formula  symmetry  theory  result
ScFe4B  P6/mmm  r2SCAN meta-GGA  G 90.3 GPa; E 229 GPa; Poisson coefficient 0.27; volumetric mass density 6.26 g/cc; bulk modulus 162 GPa; elastic anisotropy index Aᵁ 0.03
olivine-type LiMnAsO₄  -  r2SCAN+U  G 41.0 GPa; E 106 GPa; Poisson coefficient 0.29; volumetric mass density 4.10 g/cc; bulk modulus 82.9 GPa; elastic anisotropy index Aᵁ 0.22
hexagonal Zr₉Zn₄O₃  P6₃/mmc  r2SCAN meta-GGA  G 68.6 GPa; E 176 GPa; Poisson coefficient 0.28; volumetric mass density 7.09 g/cc; bulk modulus 135 GPa; elastic anisotropy index Aᵁ 0.06
V2WO8  Pmmn  r2SCAN+rVV10  G 56 GPa; E 144 GPa
triclinic C₁₂H₁₀Br₂N₂Zn  P1̄  r2SCAN+rVV10  G 4.6 GPa; E 12.3 GPa; Poisson coefficient 0.33; volumetric mass density 2.14 g/cc; bulk modulus 11.5 GPa; elastic anisotropy index Aᵁ 2.9
NiIr3B3  R-3  r2SCAN+rVV10  G 80 GPa; E 217 GPa